Computed values

When C6H6N2OS2 in P21 (at 2 gigapascals) is calculated with r2SCAN+D3(BJ), the maximum distance from H to its first-shell neighbors is 1.083 Å and the relative volume change is -10.11 %.